First-principles data

| crystal | space group | system | method | remark | result |
|---|---|---|---|---|---|
| iridium (001)/diamond-type carbon (110) interface | - | - | r2SCAN+rVV10 | this method failed its lab check | interface separation energy 5.43 J/m²; adhesion work (no more than twice the surface energy of the metal) 5.43 J/m²; contact angle (CA) 58 ° |
| PbZnSSe | P6₃mc | - | DFT-LDA | - | formation enthalpy -0.48 eV atom⁻¹ |
| calcium yttrium silver selenide (CaYAgSe₃) | P2₁/m | - | r2SCAN+rVV10 | - | root-mean-square displacement of Ag along one axis at 298 K 0.133 Å; root-mean-square displacement of Ca along one axis at 298 K 0.120 Å; root-mean-square displacement of Y along one axis at 298 K 0.092 Å; root-mean-square displacement of Se along one axis at 298 K 0.100 Å |
| hafnium cobalt germanide (HfCoGe) | Pnma | - | r2SCAN meta-GGA | - | N(EF) 0.41 per eV per atom |
| barium calcium palladium oxide (BaCa₂PdO₅) | Immm | - | r2SCAN meta-GGA | - | Ca NQCC (absolute value) 2.15 MHz; highest nuclear quadrupole resonance frequency of calcium 0.450 MHz |
| SrP2 | P21/c | Ge on P's site, site 4e at 0.43 0.6 0.28 | r2SCAN with HSE06 band edges | - | full width at half maximum of the emission band at 300 K for hole capture at charge -1 0.26 eV |
| cubic beryllium telluride (110) on a rhombohedral germanium telluride (112̄0) substrate | - | - | r2SCAN+rVV10 | - | work of separation per unit area 0.207 J/m²; shortest interfacial contact distance 2.51 Å; interface dipole 0.0969 eV |
| 6R-tantalum disulphide | - | I incorporated on the S sublattice (site 1 of 4), 2.78% I | r2SCAN-L | doubtful: the cells may differ in a second way, such as a distortion that only some of them made, so their differences needn't come from the stated change | mean density of states in a window of roughly ±0.4 eV centred on EF 0.461 states/eV per atom |